Calculated properties

When Na4HgBr4 (I4/m) is calculated with r2SCAN+rVV10, the splitting of the top two valence bands is 0.21 eV.
When Tl2PtBr2Cl4 (I4/mmm) is calculated with r2SCAN+rVV10, the heat of formation is -0.92 eV atom⁻¹.
When BaSr2(AsO4)2 (R-3m) is calculated with r2SCAN, the bulk/shear modulus ratio is 2.07, the longitudinal wave velocity is 5.23 km s⁻¹, the speed of sound (transverse waves) is 2.83 km s⁻¹, the average acoustic velocity is 3.16 km s⁻¹, the θD is 387 K and the κ_min is 1.0 W/m·K.
When Be3Al9C3N7 (R3m) is calculated with r2SCAN, the ion-clamped dielectric constant (r²SCAN) is 4.93.
When C16H19ClO2S (P-1) is calculated with r2SCAN+rVV10, the mean atoms-in-molecules (AIM) charge on C is 0.05 e, the mean atoms-in-molecules (AIM) charge on H is 0.03 e, the mean atoms-in-molecules (AIM) charge on O is -1.25 e, the mean atoms-in-molecules (AIM) charge on S is 1.34 e and the mean atoms-in-molecules (AIM) charge on Cl is -0.26 e.
We ran r2SCAN+rVV10 on Dy(NO3)3 (P2_1/c) (remark: 4f levels left out) and found that its E_above_hull is 0.0 meV atom⁻¹ and its ρ_calc is 3.68 g cm⁻³.
When Rb2K3AgP2 (P6_3/mmc) is calculated with r2SCAN+rVV10, the me* in the ab plane is 0.34 m_e and the electron effective mass me* along the c direction is 0.20 m_e.
When O vacancy in Rb2Cd(SeO3)2 (R-3m) is calculated with DD-RSH-CAM, the double acceptor level (1-/2-) above Ev is 6.21 eV and the double acceptor level (1-/2-) below Ec is 1.30 eV.
We ran LDA on Sr2Sn4Sb3As (Cm) (remark: doubtful: the gap is so narrow that the bands may be crossed or inverted) and found that its theoretical minimum direct energy gap is 0.280 eV.
When cesium molybdenyl iodate (CsMoO3(IO3)) (Pna2_1) is calculated with r2SCAN (remark: signs depend on the cell's orientation), the piezoelectric charge coefficient d15 is 24.7 pC/N, the piezoelectric charge coefficient d24 is 29.3 pC/N, the piezoelectric charge coefficient d31 is -9.6 pC/N, the piezoelectric charge coefficient d32 is -6.5 pC/N and the piezoelectric charge coefficient d33 is 35.2 pC/N.
When tavorite-type vanadium fluorophosphate is calculated with r2SCAN+U, the net spin moment is 0.14 μ_B/atom.
We ran r2SCAN on ScNbNi2Sn2 (Pmn2_1) and found that its theoretical band gap Eg is 0.41 eV.
When Zr5AgPb3 (P6_3/mcm) is calculated with r2SCAN, the bulk elastic modulus is 108 GPa.
When Y3Ni2PtIn3 (P-62m) is calculated with r2SCAN, the principal EFG component Vzz at the Y site is -0.64 ×10²¹ V/m², the EFG asymmetry parameter η at the Y site is 0.42, the principal EFG component Vzz at the Ni site is 6.82 ×10²¹ V/m², the EFG asymmetry parameter η at the Ni site is 0.00, the absolute value of the nuclear quadrupole coupling constant of nickel is 26.7 MHz and the max. NQR freq. (Ni) is 13.4 MHz.
We ran HSE06 on Y4AsP2Se (P2/m) and found that its mean atomic volume is 23.4 Å3/atom.
We ran Boltzmann equation in r2SCAN on LuCuO2 (P6_3/mmc) and found that its Wigner coherence term as a fraction of the total lattice thermal conductivity at room temperature (r2SCAN, Boltzmann transport) is 0.62 %, its ratio of maximum to minimum directional lattice thermal conductivity at room temperature from the Boltzmann transport equation with the r2SCAN functional is 1.08, its minimum over directions of the lattice thermal conductivity κl at room temperature from r2SCAN Boltzmann transport is 19.88 W/m·K, its ⟨Γ/ω⟩ (phonon BTE, r2SCAN, 300 K) is 1.47 % and its κl,avg at room temperature (r²SCAN) is 20.4 W/m·K.
We ran r2SCAN+rVV10 on TiP2S6 (100) (Fdd2) grown on BiOF (001) (P4/nmm) and found that its work of separation W_sep is 0.14 J/m^2, its d_min (film–substrate) is 2.82 angstrom and its interface dipole Δ is -0.06 eV.
When the (11-20) surface of CdHg3Se2Te2 (R3m) (6.7 Å film) is calculated with HSE12, the theoretical band gap Eg is 1.80 eV.
We ran PBEsol+DMFT on the (110) surface of CrMn2Al (P4/mmm) (d_slab = 8.0 Å) and found that its theoretical band gap Eg is 0.00 eV.
We ran r2SCAN+rVV10 on Sc2Te3 (P-1) and found that its mean atoms-in-molecules (AIM) charge on Sc is 1.69 e and its mean atoms-in-molecules (AIM) charge on Te is -1.12 e.
When Ba2ScO4 (I4/mmm) is calculated with r2SCAN, the bulk elastic modulus is 96 GPa.
When Pd3PtCu4 (P4/mmm) is calculated with r2SCAN, the modulus of elasticity in shear is 40.9 GPa, the elastic modulus is 114 GPa, the lateral contraction ratio ν is 0.40, the ρ_calc is 12 g cm⁻³, the bulk modulus of elasticity is 181 GPa and the elastic anisotropy index Aᵁ is 14.
We ran r2SCAN on InHfF5 (Imm2) (remark: doubtful) and found that its directionally averaged hole effective mass (harmonic mean) is 1.438 m_e.
When CaBi2ZrO6 (R3) is calculated with MS2, the threshold energy for strong absorption (10 per micrometer) is 3.430 eV, the reflectivity at 589 nm is 18.78 %, the refractive index at a wavelength of 589 nm is 2.529, the optical extinction coefficient at a wavelength of 589 nm is 0.000, the refractive index at a wavelength of 193 nm is 1.853 and the optical extinction coefficient at a wavelength of 193 nm is 1.859.